Computed values

When P4N4Br8 (P4_2/n, No. 86) is calculated with r²SCAN+rVV10, the calculated VBM–CBM gap is 3.5 eV.
When Tl3MnCr3Se8 (R-3m) is calculated with DFT-HSE06, the calculated VBM–CBM gap is 0.0 eV.